According to Eliashberg theory (on r²SCAN's linear response, with PBEsol's spin-orbit correction), Cu5HgSn2Te4Se4 (space group P-42m) (spin-orbit: if heavy) has a r2SCAN-based isotropic Migdal–Eliashberg critical temperature corrected for spin-orbit interaction where applicable of 0.0 K, a Tc (anisotropic Eliashberg, r2SCAN, any SOC correction included) of 0.0 K, a r2SCAN e-ph coupling parameter λ (incl. SOC correction, if any) of 0.13, a logarithmic moment ω_log of the Eliashberg spectral function at the r2SCAN level, after any spin-orbit correction of 8.4 meV, a Sommerfeld coefficient γ (r2SCAN, SOC-corrected where applicable) of 13.31 mJ/(mol K²) and a product λ⟨ω²⟩ of EPC constant and mean square phonon frequency in r2SCAN, with any SOC correction of 24 meV².

At the Eliashberg theory (on r²SCAN's linear response, with PBEsol's spin-orbit correction) level, rhombohedral Ta2VWRe4 (space group #166) (spin-orbit: if heavy) shows a r2SCAN-based isotropic Migdal–Eliashberg critical temperature corrected for spin-orbit interaction where applicable of 0.6 K, a Tc (anisotropic Eliashberg, r2SCAN, any SOC correction included) of 0.9 K, a r2SCAN e-ph coupling parameter λ (incl. SOC correction, if any) of 0.42, a logarithmic moment ω_log of the Eliashberg spectral function at the r2SCAN level, after any spin-orbit correction of 21.4 meV, a Sommerfeld coefficient γ (r2SCAN, SOC-corrected where applicable) of 13.59 mJ/(mol K²) and a clean-limit London penetration depth (r2SCAN, with any spin-orbit correction) of 57 nm.